DFT results

P-type transport in Ta2FeS6 (Cm, monoclinic) was studied in r2SCAN + spin-orbit coupling (remark: The undoped crystal's own electrons and holes change the coefficient by 10 μV/K or more up to 10¹⁸ per cm³ at 900 K, and the second set's often at heavier doping and lower temperature too. Those values hang on the gap, and on giving electrons and holes the same relaxation time. r2SCAN usually makes a gap too narrow), where its thermopower at 900 K for a doping level of 1e+18 cm⁻³ equals 554 μV K⁻¹, its thermopower at 900 K for a doping level of 1e+19 cm⁻³ equals 573 μV K⁻¹, its thermopower at 900 K for a doping level of 1e+20 cm⁻³ equals 379 μV K⁻¹ and its thermopower at 900 K for a doping level of 1e+21 cm⁻³ equals 191 μV K⁻¹.

Within HSE06 + spin-orbit coupling, holes in BaSrCaMgSi2O8 (P3m1) is found to have a thermopower at 900 K for a doping level of 1e+18 cm⁻³ of 869 μV K⁻¹, a thermopower at 900 K for a doping level of 1e+19 cm⁻³ of 671 μV K⁻¹, a thermopower at 900 K for a doping level of 1e+20 cm⁻³ of 473 μV K⁻¹ and a thermopower at 900 K for a doping level of 1e+21 cm⁻³ of 274 μV K⁻¹.

Within HSE06 + spin-orbit coupling, p-type transport in AgBSe2 (C2/c, monoclinic) is found to have a thermopower at 900 K for a doping level of 1e+18 cm⁻³ of 667 μV K⁻¹, a thermopower at 900 K for a doping level of 1e+19 cm⁻³ of 469 μV K⁻¹, a thermopower at 900 K for a doping level of 1e+20 cm⁻³ of 273 μV K⁻¹ and a thermopower at 900 K for a doping level of 1e+21 cm⁻³ of 98 μV K⁻¹.

Within r2SCAN + spin-orbit coupling, p-type transport in Sr3TeS2 (P-3m1, trigonal) is found to have a thermopower at 900 K for a doping level of 1e+18 cm⁻³ of 602 μV K⁻¹, a thermopower at 900 K for a doping level of 1e+19 cm⁻³ of 404 μV K⁻¹, a thermopower at 900 K for a doping level of 1e+20 cm⁻³ of 212 μV K⁻¹ and a thermopower at 900 K for a doping level of 1e+21 cm⁻³ of 84 μV K⁻¹.

Within HSE06 + spin-orbit coupling, electrons in the conduction band of SnP2Se3S3 (R3, rhombohedral) is found to have a thermopower at 900 K for a doping level of 1e+18 cm⁻³ of -624 μV K⁻¹, a thermopower at 900 K for a doping level of 1e+19 cm⁻³ of -429 μV K⁻¹, a thermopower at 900 K for a doping level of 1e+20 cm⁻³ of -253 μV K⁻¹ and a thermopower at 900 K for a doping level of 1e+21 cm⁻³ of -112 μV K⁻¹.

Holes in Zn2TeSe (Cm) was studied in HSE06 + spin-orbit coupling, where its thermopower at 900 K for a doping level of 1e+18 cm⁻³ equals 615 μV K⁻¹, its thermopower at 900 K for a doping level of 1e+19 cm⁻³ equals 419 μV K⁻¹, its thermopower at 900 K for a doping level of 1e+20 cm⁻³ equals 237 μV K⁻¹ and its thermopower at 900 K for a doping level of 1e+21 cm⁻³ equals 95 μV K⁻¹.

Electrons in the conduction band of Ca4Sb2S (I-42d, tetragonal) was studied in r2SCAN + spin-orbit coupling (remark: The undoped crystal's own electrons and holes change the coefficient by 10 μV/K or more up to 10¹⁸ per cm³ at 900 K, and the second set's often at heavier doping and lower temperature too. Those values hang on the gap, and on giving electrons and holes the same relaxation time. r2SCAN usually makes a gap too narrow. HSE06 gives these bands a gap of 1.60 eV), where its thermopower at 900 K for a doping level of 1e+18 cm⁻³ equals -777 μV K⁻¹, its thermopower at 900 K for a doping level of 1e+19 cm⁻³ equals -588 μV K⁻¹, its thermopower at 900 K for a doping level of 1e+20 cm⁻³ equals -392 μV K⁻¹ and its thermopower at 900 K for a doping level of 1e+21 cm⁻³ equals -202 μV K⁻¹.

Within HSE06 + spin-orbit coupling, p-type transport in ReLa3O8 (Cmcm, orthorhombic) is found to have a thermopower at 900 K for a doping level of 1e+18 cm⁻³ of 824 μV K⁻¹, a thermopower at 900 K for a doping level of 1e+19 cm⁻³ of 626 μV K⁻¹, a thermopower at 900 K for a doping level of 1e+20 cm⁻³ of 428 μV K⁻¹ and a thermopower at 900 K for a doping level of 1e+21 cm⁻³ of 228 μV K⁻¹.